Calculated properties

Calculations on Y4Sb3Te in Pm-3m, cubic with r²SCAN+rVV10 yield a distance to the convex hull of 6 meV atom⁻¹, an atomisation energy per atom of 5.02 eV per atom, an electronic density of states at the Fermi level N(EF) of 0.24 per eV per atom, a γ_bare of 4.48 mJ/(mol K²), a D_calc of 6.00 g/cm^3 and a ΔEf with SOC of -1.481 eV per atom.

With r2SCAN, we obtain for Sc6GaP2Se3 in C2/m, monoclinic a distance to the convex hull of 49 meV atom⁻¹, an atomisation energy per atom of 5.07 eV per atom, an electronic density of states at the Fermi level N(EF) of 0.30 per eV per atom, a γ_bare of 8.5 mJ/(mol K²) and a D_calc of 4.41 g/cm^3.

In the lab, Fe3Si (D0_3, Fm-3m) shows a density of 7.25 g/cm³ (from lattice parameters). With r2SCAN, we obtain for Fe3Si (triiron silicide) in Pm-3m, cubic a distance to the convex hull of 14 meV atom⁻¹, an atomisation energy per atom of 4.87 eV per atom, an electronic density of states at the Fermi level N(EF) of 0.48 per eV per atom, a γ_bare of 4.56 mJ/(mol K²) and a D_calc of 6.98 g/cm^3.

With r2SCAN, we obtain for LaAgGa2 in Pnma, orthorhombic a distance to the convex hull of 38 meV atom⁻¹, an atomisation energy per atom of 3.70 eV per atom, an electronic density of states at the Fermi level N(EF) of 0.10 per eV per atom, a γ_bare of 0.92 mJ/(mol K²) and a D_calc of 7.58 g/cm^3.

Calculations on La6Ir2PtAu3 in C2/m, monoclinic with r2SCAN yield a distance to the convex hull of 29 meV atom⁻¹, an atomisation energy per atom of 5.41 eV per atom, an electronic density of states at the Fermi level N(EF) of 0.56 per eV per atom, a γ_bare of 16.0 mJ/(mol K²), a D_calc of 9.84 g/cm^3 and a ΔEf with SOC of -0.902 eV per atom.

With r2SCAN, we obtain for Sc4CuAl12 in Im-3m, cubic a distance to the convex hull of 57 meV atom⁻¹, an atomisation energy per atom of 4.13 eV per atom, an electronic density of states at the Fermi level N(EF) of 0.35 per eV per atom, a γ_bare of 13.9 mJ/(mol K²) and a D_calc of 3.26 g/cm^3.

With r2SCAN, we obtain for Sc3ZrCo2 in Pmc21 a distance to the convex hull of 112 meV atom⁻¹, an atomisation energy per atom of 4.66 eV per atom, an electronic density of states at the Fermi level N(EF) of 0.92 per eV per atom, a γ_bare of 13.02 mJ/(mol K²) and a D_calc of 5.22 g/cm^3.

Calculations on CaAg2Al2 in P4/nmm, tetragonal with r2SCAN yield a distance to the convex hull of 53 meV atom⁻¹, an atomisation energy per atom of 3.25 eV per atom, an electronic density of states at the Fermi level N(EF) of 0.44 per eV per atom, a γ_bare of 5.25 mJ/(mol K²) and a D_calc of 4.99 g/cm^3.

Calculations on Sr4Ir in Cmce, orthorhombic with r²SCAN+rVV10 yield a distance to the convex hull of 32 meV atom⁻¹, an atomisation energy per atom of 3.20 eV per atom, an electronic density of states at the Fermi level N(EF) of 0.56 per eV per atom, a γ_bare of 6.55 mJ/(mol K²), a D_calc of 4.09 g/cm^3 and a ΔEf with SOC of -0.095 eV per atom.

With r2SCAN, we obtain for Ni2PtCu2Zn2 in C2/m, monoclinic a distance to the convex hull of 88 meV atom⁻¹, an atomisation energy per atom of 3.85 eV per atom, an electronic density of states at the Fermi level N(EF) of 0.57 per eV per atom, a γ_bare of 9.38 mJ/(mol K²), a D_calc of 11.06 g/cm^3 and a ΔEf with SOC of -0.172 eV per atom.

With r2SCAN, we obtain for Mg2Ga6Sn in Imm2 a distance to the convex hull of 82 meV atom⁻¹, an atomisation energy per atom of 2.66 eV per atom, an electronic density of states at the Fermi level N(EF) of 0.32 per eV per atom, a γ_bare of 6.84 mJ/(mol K²), a D_calc of 5.41 g/cm^3 and a ΔEf with SOC of -0.024 eV per atom.

Calculations on Ti2Pd5Pt5 in C2/m, monoclinic with r2SCAN yield a distance to the convex hull of 6 meV atom⁻¹, an atomisation energy per atom of 5.46 eV per atom, an electronic density of states at the Fermi level N(EF) of 0.73 per eV per atom, a γ_bare of 20.6 mJ/(mol K²), a D_calc of 14.81 g/cm^3 and a ΔEf with SOC of -0.589 eV per atom.